First-principles data

Task: estimate the r2SCAN result for Ta2WCo2Au2 in #139.
Answer: calculated bandgap 0.00 eV

Q: What does r2SCAN give for the (110) facet of ZrPd5 in #65 (Pd-terminated, with Pd, Pd and Zr beneath and, on the other side, Pd-terminated, with Pd and Zr beneath)?
A: The average surface energy is 1.96 J/m² and the mean direction-averaged surface stress (tensile positive) is 1.7 N/m.

Task: estimate the r²SCAN+rVV10 result for the (311) surface of L12 NbZn3 in Pm-3m.
Answer: surface energy γ 2.41 J/m²

Q: What does r2SCAN give for Ag2MgGeS4 in #82?
A: The B/G ratio is 3.71, the longitudinal elastic wave velocity (v_l) is 4.48 km/s, the transverse speed of sound is 2.00 km/s, the average acoustic velocity is 2.25 km/s, the Debye temp. is 238 K and the minimum lattice contribution to the thermal conductivity is 0.59 W/mK.

Q: What does r²SCAN+rVV10 give for La3NSe3 in #12?
A: The m_e* is 1.50 m₀.

Q: What does HSE06 give for interstitial N in Hf2ON2 in #1 (remark: further charges may be stable)?
A: The transition level ε(+/3+) measured from the VBM is 1.13 eV, the transition level ε(+/3+) measured down from the CBM is 2.03 eV, the transition level ε(-/+) measured from the VBM is 1.58 eV and the transition level ε(-/+) measured down from the CBM is 1.59 eV.

Task: estimate the PET-OMat-S (machine-learned potential) result for Nb5Bi in #65.
Answer: K_0 154 GPa

Q: What does r2SCAN give for perovskite EuMnO3?
A: The net magnetization is 0.57 Bohr magnetons per atom.

Task: estimate the r2SCAN result for NbReSi in #189.
Answer: absorptive part of the interband relative permittivity at 0.5 eV 56, absorptive part of the interband relative permittivity at 0.75 eV 39, absorptive part of the interband relative permittivity at 1 eV 33, absorptive part of the interband relative permittivity at 1.25 eV 22, absorptive part of the interband relative permittivity at 1.5 eV 18 and absorptive part of the interband relative permittivity at 2 eV 25

Task: estimate the EAM (force field) result for TiTa3Co7Cu in #156.
Answer: K_0 180 GPa

Task: estimate the r2SCAN result for ZnBeS2 in R3m.
Answer: calculated bandgap 3.30 eV

Task: estimate the r2SCAN result for La4Ti3O12 in R-3.
Answer: Fröhlich coupling constant α for electrons 4.52, polaronic binding energy of a conduction electron 337 meV and average LO phonon energy 71 meV

Task: estimate the r2SCAN result for AgAu6Zn2 in #12.
Answer: mean ε2 over 800–2500 nm (interband only, no Drude term) 29

Q: What does r²SCAN+rVV10 give for a-(Al2O3)0.361(SiO2)0.639 (remark: a learned potential made the glass)?
A: The glass-limit thermal conductivity at 300 K from Cahill's formula is 1.2 W/mK, the high-temperature limit of the Cahill-Pohl minimum thermal conductivity is 1.5 W/mK, the longitudinal elastic wave speed is 6.63 km/s and the transverse sound velocity is 3.80 km/s.

Q: What does r²SCAN+rVV10 give for BaAu2InSe4 in #23 (remark: metallic, and in good metals electrons carry most of the heat)?
A: The B/G ratio is 2.88, the longitudinal elastic wave velocity (v_l) is 2.85 km/s, the transverse speed of sound is 1.39 km/s, the average acoustic velocity is 1.56 km/s, the Debye temp. is 155 K and the minimum lattice contribution to the thermal conductivity is 0.35 W/mK.

Q: What does r²SCAN+rVV10 give for C14H13N5OZn in P-1?
A: The elastic stiffness constant C24 is -4.9 GPa, the elastic stiffness constant C25 is 1.8 GPa, the elastic stiffness constant C26 is 4.5 GPa, the elastic stiffness constant C34 is 1.3 GPa, the elastic stiffness constant C35 is -0.8 GPa and the elastic stiffness constant C36 is -2.4 GPa.

Task: estimate the r2SCAN result for Y3NiGa5 in #189.
Answer: occupation n_4p per Ga atom 2.3 and gallium 4p band centre (filled states only, Fermi level at zero) -2.88 eV

Q: What does r²SCAN+rVV10 with HSE06 band edges give for interstitial As in ordered In0.875Al0.125As in #216 (optimal growth conditions for forming the defect)?
A: The formation energy for E_F in the middle of the band gap is 2.49 eV.

Task: estimate the r²SCAN+rVV10 with HSE06 band edges result for an In vacancy defect in In2Te3 in #109 (optimal growth conditions for forming the defect) (remark: further charges may be stable).
Answer: formation energy for E_F in the middle of the band gap 1.13 eV

Q: What does r2SCAN give for TlPuO4 in P21/c?
A: The E_form is -2.02 eV/atom.

Q: What does r2SCAN give for ScNi2Ga in #194?
A: The resistivity–mean free path product along the worst axis is 13.5 ×10⁻¹⁶ Ω m².

Q: What does MACE-MPA-0 (machine-learned potential) give for GeSi5 in #12 (at the lattice parameters of SnSi5)?
A: The wavenumber of the lowest-lying optical phonon at the Brillouin zone centre (negative if imaginary) is 97.27 cm^-1.

Task: estimate the r2SCAN result for BaMg2Pb2 in #129.
Answer: K_0 36 GPa

Q: What does r²SCAN+U give for MgFeInO4 in #74 (at T = 600 K)?
A: The grain-interior phonon thermal conductivity parallel to a at 100 nm grain size is 5.1 W/mK, the b-axis κ_ph within one 100 nm crystallite is 5.7 W/mK and the intragranular κ_lat along the c axis (grain size 100 nm) is 4.7 W/mK.